Calculated properties

crystal; space group; theory; B0 [GPa]
YRuSi (yttrium ruthenium silicide); P-6m2; PET-OMAD-S (machine-learned potential); 113
NiBe3O (nickel beryllium oxide); P-4m2; r2SCAN; 161
Sr-Sn compound Sr5Sn3; I4/mcm; r2SCAN; 29
ZnC2O4; P21/c; r2SCAN; 55
Sc2InTe4 (scandium indium telluride); Cmcm; r²SCAN+rVV10; 48
Zr2Mn3Si (zirconium manganese silicide); P6_3/mmc; r2SCAN; 87
CoBe4; I4/m; r2SCAN; 156
TiMoGaC (titanium molybdenum gallium carbide); P-3m1; r2SCAN; 178
LaIrGe2 (lanthanum iridium germanide); Cmcm; PET-OMat-S (machine-learned potential); 98
CeCo2Ge2 (cerium cobalt germanide); I4/mmm; r2SCAN; 111
In5Te6 (indium telluride); C2/m; PET-OMAD-S (machine-learned potential); 34
ScLu2AlO6 (scandium lutetium aluminum oxide); C2/m; MACE-MPA-0+D3(BJ) (machine-learned potential); 177
As2 S1 Ti5; Pbam; r2SCAN; 146
Tb2Se3; Pnma; r2SCAN; 72
Ga5As3Te3; Pmm2; r2SCAN; 49
La2YRh4Ge3 (lanthanum yttrium rhodium germanide); P-4m2; r2SCAN; 122
Be1 Se1 Te2 Zn2; Cmc2_1; r²SCAN+rVV10; 60
Sr-Eu-Ga compound SrEuGa8; C2/m; MACE-MPA-0 (machine-learned potential); 43
BaScB2O6; R-3; SevenNet-0 (machine-learned potential); 69
Co-Pd-Cu compound Co4PdCu; P-6; EAM (force field); 165
CsRbCd2P2; P4mm; PET-MAD-S 1.6+D3(BJ) (machine-learned potential); 28
Ga2Te5 (gallium telluride); C2/m; r²SCAN+rVV10; 21
LaNi9Si2 (lanthanum nickel silicide); I4_1/amd; r2SCAN; 179
Cr-Au compound CrAu2; C2/m; r2SCAN; 133